At the PBEsol level, orthorhombic SrAu$_3$Sn$_3$ (space group Pmmn) shows a near-Fermi-level density of states (DOS, window half-width ≈ 0.4 eV) of 0.328 states/eV per atom.